Calculated properties

EuLiK₂I₆ (Fm3̄m) was studied in r2SCAN+U, where its mean spins with what they induce (Eu) equals 6.09 μB. Within r2SCAN, D019 YMg3 (P63/mmc) is found to have a field gradient Vzz (Y) of 3.59 ×10²¹ V/m², a field gradient's asymmetry (Y) of 0.02, a field gradient Vzz (Mg) of 0.76 ×10²¹ V/m², a field gradient's asymmetry (Mg) of 0.95, a quadrupole coupling size (Mg) of 3.65 MHz and a highest NQR line (Mg) of 0.973 MHz. K₂PtN₃O₆Cl₃ (P2₁/m) was studied in r2SCAN, where its electronic permittivity equals 2.98, its refractive index equals 1.73, its birefringence equals 0.079, its reflectance below the gap equals 0.071, its electronic polarisability equals 25.5 Å³ per formula unit and its highest polar longitudinal frequency equals 1595 cm-1. When K2PtN3O6Cl3 (phase not stated) is measured, the refractive index is 1.74 (single crystal, least principal value, isomer with all NO2 trans to Cl). Within r2SCAN, Zn₄YSr₃ (P4/mmm) is found to have a states at the Fermi level per eV per atom of its element (Sr 4d) of 0.68, a states at the Fermi level per eV per atom of its element (Y 4d) of 1.04 and a states at the Fermi level per eV per atom of its element (Zn 3d) of 0.007. CaCl2-type PtO₂ (uniaxially strained by -1.5% along [001]) was studied in WC, where its energy relative to the unstrained cell equals 2.592 meV/atom and its uniaxial stress, positive in tension equals -5.191 GPa. cubic Heusler GaMnNi₂ was studied in WC, where its net moment equals 1.0 μB/atom. In experiments on it, the saturation moment per atom is 1.05 μB. InZnBiS₄ (Imma) was studied in r2SCAN, where its energy above hull equals 71 meV/atom, its cohesive energy equals 3.21 eV/atom, its density equals 5.27 g/cm³ and its formation energy with spin-orbit coupling equals -0.588 eV/atom. WSn₂F₈ (C2/m) was studied in r2SCAN+U+rVV10, where its nearest neighbours (W–F) equals 1.95 Å and its nearest neighbours (Sn–F) equals 2.09 Å. Within r2SCAN+rVV10, RbUTeSe (R3m) is found to have a magnetisation of 0.25 T. SrCoSn2 (Cmcm) was studied in r2SCAN, where its field gradient Vzz (Sr) equals -4.23 ×10²¹ V/m², its field gradient's asymmetry (Sr) equals 0.73, its quadrupole coupling size (Sr) equals 31.2 MHz, its highest NQR line (Sr) equals 4.97 MHz, its field gradient Vzz (Co) equals -4.65 ×10²¹ V/m² and its field gradient's asymmetry (Co) equals 0.16. Within r2SCAN+rVV10, the (001) face of InCuSiTe₄ (I4̄) (half a plane of Te termination above Si, from the bulk band edges) is found to have a surface ionization energy of 5.3 eV. Within r2SCAN+rVV10, C₈H₁₂N₂O₃ (P2₁) is found to have a nearest neighbours (H–N) of 1.01 Å, a nearest neighbours (C–H) of 1.09 Å and a nearest neighbours (C–O) of 1.25 Å. Within r2SCAN, Sn₂YBa (P4/mmm) is found to have a field gradient Vzz (Sn) of 9.10 ×10²¹ V/m² and a field gradient's asymmetry (Sn) of 0.00. CoSrGe₃ (I4mm) was studied in r2SCAN, where its bulk modulus equals 87 GPa. Within r2SCAN+U, Sr2YCr3O8 (P4/mmm) is found to have a bulk modulus of 151 GPa. The Fe_Sc defect in ordered Sc₀.₅Al₀.₅N (Pmc2₁) (Δμ at the growth limit of lowest defect ΔH_f) was studied in r2SCAN with HSE06 band edges, where its formation energy with Fermi level at valence band top (charge -3) equals 12.04 eV. Within r2SCAN, GaCoV₆ (Pm3̄) is found to have a net moment of 0.0 μB/atom. face-centered cubic Au (111) grown on rhombohedral CuInO₂ (011̄2) was studied in r2SCAN+rVV10 (remark: this method failed a lab check: work of separation), where its work of separation equals 1.23 J/m². Within r2SCAN+D3(BJ), In₃TlH₄Se₄ (P1) is found to have a density of 4.832 g/cm³, a mean distance to the nearest neighbour of 2.008 Å, a lattice constant a of 4.050 Å, a lattice constant b of 7.018 Å, a lattice constant c of 11.20 Å and a mean distance from the Se site to its first shell of neighbours of 2.699 Å. MgPd2In2 (P4/mbm) was studied in r2SCAN, where its field gradient Vzz (Mg) equals 2.38 ×10²¹ V/m², its field gradient's asymmetry (Mg) equals 0.00, its quadrupole coupling size (Mg) equals 11.4 MHz, its highest NQR line (Mg) equals 3.43 MHz, its field gradient Vzz (Pd) equals -3.36 ×10²¹ V/m² and its field gradient's asymmetry (Pd) equals 0.78. Within r2SCAN, the (201) face of InZnGeAs₃ (C222) is found to have a surface energy of 0.7 J/m2. Within r2SCAN+rVV10, WTe₄Cl (P1̄) is found to have a nearest neighbours (Te–Te) of 2.68 Å, a nearest neighbours (W–Te) of 2.73 Å and a nearest neighbours (Te–Cl) of 2.77 Å. NiCoTi₄ (P4/mcc) was studied in r2SCAN, where its states at the Fermi level per eV per atom of its element (Ti 3d) equals 1.28, its states at the Fermi level per eV per atom of its element (Co 3d) equals 0.64 and its states at the Fermi level per eV per atom of its element (Ni 3d) equals 0.32. CuScGe (P6₃mc) was studied in r2SCAN, where its field gradient Vzz (Sc) equals -0.77 ×10²¹ V/m², its field gradient's asymmetry (Sc) equals 0.00, its quadrupole coupling size (Sc) equals 4.12 MHz, its highest NQR line (Sc) equals 0.882 MHz, its field gradient Vzz (Cu) equals 0.43 ×10²¹ V/m² and its field gradient's asymmetry (Cu) equals 0.00.